Computed values

TiCr2Na2S6 (space group C2/m) (calculated at 300 K) was studied in r2SCAN, where its wavenumber below which vibrational modes carry 50% of the heat current equals 70 cm^-1 and its wavenumber below which vibrational modes carry 90% of the heat current equals 170 cm^-1.

Within r2SCAN, orthorhombic TiNd2O5 (calculated at 600 K) is found to have a wavenumber below which vibrational modes carry 50% of the heat current of 52 cm^-1 and a wavenumber below which vibrational modes carry 90% of the heat current of 211 cm^-1.

Within r²SCAN+rVV10, B1 NaI (calculated at 300 K) is found to have a wavenumber below which vibrational modes carry 50% of the heat current of 36 cm^-1 and a wavenumber below which vibrational modes carry 90% of the heat current of 60 cm^-1.

LaKP2S6 (space group P21/c) (calculated at 600 K) was studied in r2SCAN, where its wavenumber below which vibrational modes carry 50% of the heat current equals 31 cm^-1 and its wavenumber below which vibrational modes carry 90% of the heat current equals 61 cm^-1.

Within r2SCAN, LiGeBO4 (space group I-4) (calculated at 600 K) is found to have a wavenumber below which vibrational modes carry 50% of the heat current of 87 cm^-1 and a wavenumber below which vibrational modes carry 90% of the heat current of 185 cm^-1.

Within r2SCAN, rock salt ScS (calculated at 300 K) is found to have a wavenumber below which vibrational modes carry 50% of the heat current of 87 cm^-1 and a wavenumber below which vibrational modes carry 90% of the heat current of 124 cm^-1.

Sr2BN2I (space group P21/m) (calculated at 300 K) was studied in r2SCAN, where its wavenumber below which vibrational modes carry 50% of the heat current equals 44 cm^-1 and its wavenumber below which vibrational modes carry 90% of the heat current equals 128 cm^-1.

InAuSe2 (space group P42/m) (calculated at 300 K) was studied in r²SCAN+rVV10, where its wavenumber below which vibrational modes carry 50% of the heat current equals 25 cm^-1 and its wavenumber below which vibrational modes carry 90% of the heat current equals 104 cm^-1.

Within r2SCAN, MgGeF6 (space group R-3) (at 600 K) is found to have a wavenumber below which vibrational modes carry 50% of the heat current of 74 cm^-1 and a wavenumber below which vibrational modes carry 90% of the heat current of 307 cm^-1.

Within r2SCAN, Rh2ZnSe4 (space group Fd-3m) (calculated at 300 K) is found to have a wavenumber below which vibrational modes carry 50% of the heat current of 46 cm^-1 and a wavenumber below which vibrational modes carry 90% of the heat current of 119 cm^-1.

TlBiTe2 (space group R-3m) (at 300 K) was studied in r²SCAN+rVV10, where its wavenumber below which vibrational modes carry 50% of the heat current equals 29 cm^-1 and its wavenumber below which vibrational modes carry 90% of the heat current equals 85 cm^-1.

8H-ZnS (calculated at 600 K) was studied in r2SCAN, where its wavenumber below which vibrational modes carry 50% of the heat current equals 49 cm^-1 and its wavenumber below which vibrational modes carry 90% of the heat current equals 109 cm^-1.

FeMg2O4 (space group Cmmm) (calculated at 300 K) was studied in r²SCAN+U, where its wavenumber below which vibrational modes carry 50% of the heat current equals 145 cm^-1 and its wavenumber below which vibrational modes carry 90% of the heat current equals 349 cm^-1.

Ga3Sr3N5 (space group P-1) (calculated at 300 K) was studied in r2SCAN, where its wavenumber below which vibrational modes carry 50% of the heat current equals 45 cm^-1 and its wavenumber below which vibrational modes carry 90% of the heat current equals 146 cm^-1.

Within r2SCAN, CrMnAgS4 (space group Imma) (calculated at 600 K) is found to have a wavenumber below which vibrational modes carry 50% of the heat current of 47 cm^-1 and a wavenumber below which vibrational modes carry 90% of the heat current of 167 cm^-1.

Within r2SCAN, ZnCuSr2O2Se2 (space group P3m1) (calculated at 300 K) is found to have a wavenumber below which vibrational modes carry 50% of the heat current of 54 cm^-1 and a wavenumber below which vibrational modes carry 90% of the heat current of 121 cm^-1.